DFT results

crystal & space group & theory & result \\
\hline
CrVAl & I4mm & DFT (PBEsol) & volume of the conventional unit cell (Z = 2) 78.52 Å³ \\
Ag$_6$Si & #123 & BEEF-vdW & volume of the conventional unit cell (Z = 1) 132.1 Å³; volume per atom 18.87 Å³ \\
ZrAgIn & P-62m & DFT-LDA & volume of the conventional unit cell (Z = 3) 174.2 Å³ \\
Ti12Al6CN5 & P-31m & rMS-RPBEl & volume of the conventional unit cell 321.3 Å³; number of atoms in the cell 24 \\
Cd$_2$SeS & #115 & DFT (PBE) & volume of the conventional unit cell 110.7 Å³; number of formula units Z 1 \\
CuMgMo$_2$N$_3$ & #166 & r2SCAN meta-GGA & volume of the conventional unit cell (hexagonal axes, 42 atoms) 433.4 Å³ \\
Sc$_2$Pd$_2$Sn & #127 & DFT (PBEsol) & volume of the conventional unit cell 185.0 Å³; number of formula units Z 2 \\
InNi$_3$F$_7$ & #74 & PBE+U & volume of the conventional unit cell (Z = 4) 575.5 Å³; volume per atom 13.08 Å³ \\
Ti2NbWC4 & P63/mmc & r2SCAN meta-GGA & volume of the conventional unit cell 166.4 Å³; number of formula units Z 2 \\
Y2O2S & P63/mmc & r2SCAN meta-GGA & volume of the conventional unit cell (10 atoms) 165.2 Å³ \\
Pd$_5$Cd & #65 & DFT (PBEsol) & volume of the conventional unit cell 181.6 Å³; number of formula units Z 2; volume per atom 15.13 Å³ \\
Zr6In5Al & Immm & r2SCAN meta-GGA & volume of the conventional unit cell 515.8 Å³; number of formula units Z 2 \\